r2SCAN gives Ti6TaIn3 (P21/m) an energy above hull of 23 meV/atom, a cohesive energy of 4.51 eV/atom, a states at Fermi level of 0.59 per eV per atom, an unenhanced Sommerfeld coefficient of 13.9 mJ/(mol K²), a density of 7.30 g/cm³ and a formation energy with spin-orbit coupling of -0.188 eV/atom.
r2SCAN predicts that ordered AgIn0.5Al0.5 (C2/m) has an energy above hull of 89 meV/atom, a cohesive energy of 2.90 eV/atom, a states at Fermi level of 0.31 per eV per atom, an unenhanced Sommerfeld coefficient of 1.48 mJ/(mol K²) and a density of 7.95 g/cm³.
r2SCAN predicts that TiTaPd2 (P4/mmm) has an energy above hull of 83 meV/atom, a cohesive energy of 5.62 eV/atom, a states at Fermi level of 0.74 per eV per atom, an unenhanced Sommerfeld coefficient of 7.00 mJ/(mol K²), a density of 11.66 g/cm³ and a formation energy with spin-orbit coupling of -0.405 eV/atom.
r2SCAN gives Ni14IrCu (Amm2) an energy above hull of 36 meV/atom, a cohesive energy of 4.73 eV/atom, a states at Fermi level of 1.16 per eV per atom, an unenhanced Sommerfeld coefficient of 43.7 mJ/(mol K²), a density of 10.26 g/cm³ and a formation energy with spin-orbit coupling of 0.031 eV/atom.
r2SCAN predicts that PdUSe3 (Pnma) has an energy above hull of 4 meV/atom, a cohesive energy of 4.52 eV/atom, a states at Fermi level of 0.07 per eV per atom, an unenhanced Sommerfeld coefficient of 0.85 mJ/(mol K²), a density of 8.52 g/cm³ and a formation energy with spin-orbit coupling of -1.081 eV/atom.
r2SCAN gives Ca3RuN3 (P6_3/m) an energy above hull of 63 meV/atom, a cohesive energy of 4.66 eV/atom, a states at Fermi level of 0.20 per eV per atom, an unenhanced Sommerfeld coefficient of 3.29 mJ/(mol K²) and a density of 3.80 g/cm³.
r2SCAN gives CaAuScSe3 (P2_1/m) an energy above hull of 84 meV/atom, a cohesive energy of 4.39 eV/atom, a states at Fermi level of 0.03 per eV per atom, an unenhanced Sommerfeld coefficient of 0.42 mJ/(mol K²), a density of 6.30 g/cm³ and a formation energy with spin-orbit coupling of -1.533 eV/atom.
r2SCAN predicts that Zr2Se3 (P-31c) has an energy above hull of 23 meV/atom, a cohesive energy of 5.36 eV/atom, a states at Fermi level of 0.42 per eV per atom, an unenhanced Sommerfeld coefficient of 4.95 mJ/(mol K²) and a density of 5.87 g/cm³.
r2SCAN predicts that Ca3Au4Al7 (C2/m) has an energy above hull of 16 meV/atom, a cohesive energy of 3.84 eV/atom, a states at Fermi level of 0.35 per eV per atom, an unenhanced Sommerfeld coefficient of 11.6 mJ/(mol K²), a density of 6.69 g/cm³ and a formation energy with spin-orbit coupling of -0.645 eV/atom.
r2SCAN gives SrCo2AsP (I4mm) an energy above hull of 63 meV/atom, a cohesive energy of 4.23 eV/atom, a states at Fermi level of 0.50 per eV per atom, an unenhanced Sommerfeld coefficient of 5.85 mJ/(mol K²) and a density of 5.98 g/cm³.
r2SCAN gives VCrNi14 (P4/mmm) an energy above hull of 29 meV/atom, a cohesive energy of 4.61 eV/atom, a states at Fermi level of 1.27 per eV per atom, an unenhanced Sommerfeld coefficient of 48.0 mJ/(mol K²) and a density of 8.94 g/cm³.
r2SCAN predicts that LaTiN2 (P4/nmm) has an energy above hull of 56 meV/atom, a cohesive energy of 6.23 eV/atom, a states at Fermi level of 0.33 per eV per atom, an unenhanced Sommerfeld coefficient of 3.12 mJ/(mol K²) and a density of 6.21 g/cm³.
r2SCAN predicts that Zr5FeRu4 (P4/mmm) has an energy above hull of 22 meV/atom, a cohesive energy of 6.41 eV/atom, a states at Fermi level of 0.28 per eV per atom, an unenhanced Sommerfeld coefficient of 6.7 mJ/(mol K²) and a density of 8.89 g/cm³.
r2SCAN predicts that Pd8AsS2 (C2/m) has an energy above hull of 110 meV/atom, a cohesive energy of 4.00 eV/atom, a states at Fermi level of 0.57 per eV per atom, an unenhanced Sommerfeld coefficient of 14.7 mJ/(mol K²) and a density of 9.82 g/cm³.
r2SCAN predicts that ordered RhGa0.5Al0.5 (Fm-3m) has an energy above hull of 2 meV/atom, a cohesive energy of 5.27 eV/atom, a states at Fermi level of 0.25 per eV per atom, an unenhanced Sommerfeld coefficient of 1.18 mJ/(mol K²) and a density of 9.41 g/cm³.
r2SCAN gives Pt15ZnSn4 (P4/mmm) an energy above hull of 0.0 meV/atom, a cohesive energy of 5.38 eV/atom, a states at Fermi level of 0.43 per eV per atom, an unenhanced Sommerfeld coefficient of 20.0 mJ/(mol K²), a density of 18 g/cm³ and a formation energy with spin-orbit coupling of -0.360 eV/atom.
r2SCAN+rVV10 predicts that NaTiVTe4 (P1) has an energy above hull of 25 meV/atom, a cohesive energy of 3.77 eV/atom, a states at Fermi level of 0.33 per eV per atom, an unenhanced Sommerfeld coefficient of 5.46 mJ/(mol K²), a density of 5.26 g/cm³ and a formation energy with spin-orbit coupling of -0.770 eV/atom.
r2SCAN+rVV10 gives SrMnBi2 (I4/mmm) an energy above hull of 12 meV/atom, a cohesive energy of 3.22 eV/atom, a states at Fermi level of 0.19 per eV per atom, an unenhanced Sommerfeld coefficient of 1.76 mJ/(mol K²), a density of 7.78 g/cm³ and a formation energy with spin-orbit coupling of -0.578 eV/atom.
r2SCAN gives Na3Ce3TiS8 (R-3m) an energy above hull of 41 meV/atom, a cohesive energy of 4.84 eV/atom, a states at Fermi level of 0.46 per eV per atom, an unenhanced Sommerfeld coefficient of 16.4 mJ/(mol K²) and a density of 3.52 g/cm³.
r2SCAN predicts that SrCoAuP (P4/nmm) has an energy above hull of 61 meV/atom, a cohesive energy of 4.10 eV/atom, a states at Fermi level of 0.52 per eV per atom, an unenhanced Sommerfeld coefficient of 4.92 mJ/(mol K²), a density of 7.86 g/cm³ and a formation energy with spin-orbit coupling of -0.766 eV/atom.
r2SCAN+rVV10 predicts that KAg2CuCl6 (P1) has an energy above hull of 53 meV/atom, a cohesive energy of 2.91 eV/atom, a states at Fermi level of 0.30 per eV per atom, an unenhanced Sommerfeld coefficient of 7.2 mJ/(mol K²) and a density of 3.66 g/cm³.
r2SCAN gives Mn2FeGe5 (P-4n2) an energy above hull of 165 meV/atom, a cohesive energy of 3.75 eV/atom, a states at Fermi level of 0.03 per eV per atom, an unenhanced Sommerfeld coefficient of 0.56 mJ/(mol K²) and a density of 7.59 g/cm³.
r2SCAN predicts that ordered Hf0.5Zr1.5GeC (P3m1) has an energy above hull of 64 meV/atom, a cohesive energy of 6.70 eV/atom, a states at Fermi level of 0.38 per eV per atom, an unenhanced Sommerfeld coefficient of 3.56 mJ/(mol K²), a density of 7.88 g/cm³ and a formation energy with spin-orbit coupling of -0.899 eV/atom.
r2SCAN gives Ca3Au8Bi (R3m) an energy above hull of 70 meV/atom, a cohesive energy of 3.55 eV/atom, a states at Fermi level of 0.34 per eV per atom, an unenhanced Sommerfeld coefficient of 9.7 mJ/(mol K²), a density of 12.37 g/cm³ and a formation energy with spin-orbit coupling of -0.570 eV/atom.